First-principles data

1. tetragonal SrPd2As2 in I4/mmm: the RPA on formation and cohesion (on r²SCAN's orbitals) (remark: from grey As) E_f (RPA) -0.81 eV per atom
2. rutile MgF2: the RPA on formation and cohesion (on r²SCAN's orbitals) E_f (RPA) -3.82 eV per atom, E_coh (RPA) 4.76 eV per atom [expt.: formation enthalpy -1124 kJ/mol, or -3.883 eV/atom (rutile), cohesive energy 352 kcal/mol]
3. trigonal SrLaTe2 in P-3m1: the RPA on formation and cohesion (on r²SCAN's orbitals) E_f (RPA) -1.83 eV per atom
4. CaCN2 in R-3m: the RPA on formation and cohesion (on r²SCAN's orbitals) E_f (RPA) -0.91 eV per atom, E_coh (RPA) 5.46 eV per atom [expt.: formation enthalpy -84 kcal/mol (298 K)]
5. monoclinic As4S5 in P21/m: the RPA on formation and cohesion (on r²SCAN's orbitals) E_f (RPA) -0.18 eV per atom
6. monoclinic CuF2: the RPA on formation and cohesion (on r²SCAN's orbitals) E_f (RPA) -1.75 eV per atom, E_coh (RPA) 3.32 eV per atom [expt.: formation enthalpy -126.9 kcal/mol (298 K), cohesive energy 3.55 eV per atom (heats of formation)]
7. antiperovskite La3AlN in Pm-3m: the RPA on formation and cohesion (on r²SCAN's orbitals) E_f (RPA) -0.76 eV per atom
8. orthorhombic Rb2BaAu4 in Immm: the RPA on formation and cohesion (on r²SCAN's orbitals) E_f (RPA) -0.41 eV per atom